Computed values

compound; space group; method; result
La2Pd3; Cmce; r²SCAN; "imaginary part of the interband dielectric function at 0.5 eV 53; imaginary part of the interband dielectric function at 0.75 eV 49; imaginary part of the interband dielectric function at 1 eV 28; imaginary part of the interband dielectric function at 1.25 eV 20; imaginary part of the interband dielectric function at 1.5 eV 20; imaginary part of the interband dielectric function at 2 eV 17"
BaAu10Bi; Pmmm; r²SCAN; "imaginary part of the interband dielectric function at 0.5 eV 56; imaginary part of the interband dielectric function at 0.75 eV 52; imaginary part of the interband dielectric function at 1 eV 42; imaginary part of the interband dielectric function at 1.25 eV 34; imaginary part of the interband dielectric function at 1.5 eV 27; imaginary part of the interband dielectric function at 2 eV 15"
SrMgCuGa2; Imm2; r²SCAN; "imaginary part of the interband dielectric function at 3 eV 12; imaginary part of the interband dielectric function at 5 eV 4.5"
Hf2Sn; Pnma; r²SCAN; "imaginary part of the interband dielectric function at 3 eV 15; imaginary part of the interband dielectric function at 5 eV 9.4"
Sc2HfGa; P4/mmm; r²SCAN; "imaginary part of the interband dielectric function at 3 eV 13; imaginary part of the interband dielectric function at 5 eV 7.8"
TiTaFe2; P4/mmm; r²SCAN; "imaginary part of the interband dielectric function at 3 eV 21; imaginary part of the interband dielectric function at 5 eV 14"
Cs4Au3Tl; Pmm2; r²SCAN; "imaginary part of the interband dielectric function at 0.5 eV 6.0; imaginary part of the interband dielectric function at 0.75 eV 10; imaginary part of the interband dielectric function at 1 eV 6.0; imaginary part of the interband dielectric function at 1.25 eV 3.5; imaginary part of the interband dielectric function at 1.5 eV 4.2; imaginary part of the interband dielectric function at 2 eV 4.5"
LaRu2Al2B; P4/mmm; r²SCAN; "imaginary part of the interband dielectric function at 3 eV 12; imaginary part of the interband dielectric function at 5 eV 9.3"
V4AlGeC2; P-6m2; r²SCAN; "imaginary part of the interband dielectric function at 0.5 eV 57; imaginary part of the interband dielectric function at 0.75 eV 40; imaginary part of the interband dielectric function at 1 eV 25; imaginary part of the interband dielectric function at 1.25 eV 29; imaginary part of the interband dielectric function at 1.5 eV 19; imaginary part of the interband dielectric function at 2 eV 16"
Ba2MgIn2; C2/m; r²SCAN; "imaginary part of the interband dielectric function at 3 eV 9.8; imaginary part of the interband dielectric function at 5 eV 3.8"
AgMo6Se8; R-3; r²SCAN; "imaginary part of the interband dielectric function at 0.5 eV 27; imaginary part of the interband dielectric function at 0.75 eV 10; imaginary part of the interband dielectric function at 1 eV 5.5; imaginary part of the interband dielectric function at 1.25 eV 5.0; imaginary part of the interband dielectric function at 1.5 eV 3.5; imaginary part of the interband dielectric function at 2 eV 11"
Ca3Pd8Cu; R3m; r²SCAN; "imaginary part of the interband dielectric function at 3 eV 10; imaginary part of the interband dielectric function at 5 eV 5.0"
CaYPt2; Amm2; r²SCAN; "imaginary part of the interband dielectric function at 0.5 eV 14; imaginary part of the interband dielectric function at 0.75 eV 18; imaginary part of the interband dielectric function at 1 eV 14; imaginary part of the interband dielectric function at 1.25 eV 14; imaginary part of the interband dielectric function at 1.5 eV 19; imaginary part of the interband dielectric function at 2 eV 20"
Sc3Se4; C2/m; r²SCAN; "imaginary part of the interband dielectric function at 0.5 eV 5.0; imaginary part of the interband dielectric function at 0.75 eV 4.9; imaginary part of the interband dielectric function at 1 eV 2.7; imaginary part of the interband dielectric function at 1.25 eV 1.3; imaginary part of the interband dielectric function at 1.5 eV 1.1; imaginary part of the interband dielectric function at 2 eV 0.84"
Mg5Au3; I4/mcm; r²SCAN; "imaginary part of the interband dielectric function at 0.5 eV 172; imaginary part of the interband dielectric function at 0.75 eV 96; imaginary part of the interband dielectric function at 1 eV 62; imaginary part of the interband dielectric function at 1.25 eV 40; imaginary part of the interband dielectric function at 1.5 eV 23; imaginary part of the interband dielectric function at 2 eV 12"
LaInAl3; Imma; r²SCAN; "imaginary part of the interband dielectric function at 3 eV 13; imaginary part of the interband dielectric function at 5 eV 7.3"
PtCuAuZn; Pmmm; r²SCAN; "imaginary part of the interband dielectric function at 0.5 eV 20; imaginary part of the interband dielectric function at 0.75 eV 24; imaginary part of the interband dielectric function at 1 eV 33; imaginary part of the interband dielectric function at 1.25 eV 34; imaginary part of the interband dielectric function at 1.5 eV 29; imaginary part of the interband dielectric function at 2 eV 18"
Zr2PdSb; P2_1/m; r²SCAN; "imaginary part of the interband dielectric function at 0.5 eV 71; imaginary part of the interband dielectric function at 0.75 eV 47; imaginary part of the interband dielectric function at 1 eV 25; imaginary part of the interband dielectric function at 1.25 eV 18; imaginary part of the interband dielectric function at 1.5 eV 16; imaginary part of the interband dielectric function at 2 eV 14"
BaCa2LaAu; P4/mmm; r²SCAN; "imaginary part of the interband dielectric function at 3 eV 4.2; imaginary part of the interband dielectric function at 5 eV 2.9"
ScTiSnC; P-3m1; r²SCAN; "imaginary part of the interband dielectric function at 0.5 eV 35; imaginary part of the interband dielectric function at 0.75 eV 29; imaginary part of the interband dielectric function at 1 eV 21; imaginary part of the interband dielectric function at 1.25 eV 21; imaginary part of the interband dielectric function at 1.5 eV 23; imaginary part of the interband dielectric function at 2 eV 18"
ordered LaAu2Ga1.5Al0.5; P-4m2; r²SCAN; "imaginary part of the interband dielectric function at 0.5 eV 68; imaginary part of the interband dielectric function at 0.75 eV 33; imaginary part of the interband dielectric function at 1 eV 27; imaginary part of the interband dielectric function at 1.25 eV 22; imaginary part of the interband dielectric function at 1.5 eV 17; imaginary part of the interband dielectric function at 2 eV 17"
BaZn9Al4; I4/mcm; r²SCAN; "imaginary part of the interband dielectric function at 0.5 eV 163; imaginary part of the interband dielectric function at 0.75 eV 111; imaginary part of the interband dielectric function at 1 eV 86; imaginary part of the interband dielectric function at 1.25 eV 55; imaginary part of the interband dielectric function at 1.5 eV 37; imaginary part of the interband dielectric function at 2 eV 26"
Sr6Si2ON; Fm-3m; r²SCAN+rVV10; "imaginary part of the interband dielectric function at 3 eV 8.2; imaginary part of the interband dielectric function at 5 eV 5.3"
Mg8In2Ga; Immm; r²SCAN; "imaginary part of the interband dielectric function at 3 eV 8.5; imaginary part of the interband dielectric function at 5 eV 1.2"
ZrAsS; Immm; r²SCAN; "imaginary part of the interband dielectric function at 3 eV 14; imaginary part of the interband dielectric function at 5 eV 9.9"
Sr2Pd; C2/m; r²SCAN+rVV10; "imaginary part of the interband dielectric function at 0.5 eV 47; imaginary part of the interband dielectric function at 0.75 eV 37; imaginary part of the interband dielectric function at 1 eV 26; imaginary part of the interband dielectric function at 1.25 eV 20; imaginary part of the interband dielectric function at 1.5 eV 15; imaginary part of the interband dielectric function at 2 eV 8.8"
Ca2Ir4ZnGa3; P-4m2; r²SCAN; "imaginary part of the interband dielectric function at 3 eV 12; imaginary part of the interband dielectric function at 5 eV 4.8"
ordered Y2Sn0.5Ge0.5N; P-6m2; r²SCAN; "imaginary part of the interband dielectric function at 3 eV 8.1; imaginary part of the interband dielectric function at 5 eV 6.1"
Ag5TeS6; C2/m; r²SCAN; "imaginary part of the interband dielectric function at 0.5 eV 70; imaginary part of the interband dielectric function at 0.75 eV 29; imaginary part of the interband dielectric function at 1 eV 16; imaginary part of the interband dielectric function at 1.25 eV 8.6; imaginary part of the interband dielectric function at 1.5 eV 5.9; imaginary part of the interband dielectric function at 2 eV 11"
K2Ag2Te3; Cmcm; r²SCAN+rVV10; "imaginary part of the interband dielectric function at 0.5 eV 1.8; imaginary part of the interband dielectric function at 0.75 eV 2.0; imaginary part of the interband dielectric function at 1 eV 2.1; imaginary part of the interband dielectric function at 1.25 eV 3.5; imaginary part of the interband dielectric function at 1.5 eV 3.6; imaginary part of the interband dielectric function at 2 eV 2.5"
NiCu4Au3; I4/mmm; r²SCAN; "imaginary part of the interband dielectric function at 3 eV 8.3; imaginary part of the interband dielectric function at 5 eV 5.1"
PdPt8In2; Immm; r²SCAN; "imaginary part of the interband dielectric function at 0.5 eV 134; imaginary part of the interband dielectric function at 0.75 eV 71; imaginary part of the interband dielectric function at 1 eV 51; imaginary part of the interband dielectric function at 1.25 eV 37; imaginary part of the interband dielectric function at 1.5 eV 29; imaginary part of the interband dielectric function at 2 eV 22"